Calculated properties

Fe3Ni (Cmmm, no. 65) / LDA / total spin moment per formula unit: 8.14 μB
pyrite-type SiP2 (Pa-3) / r2SCAN / total spin moment per formula unit: 0.00 μB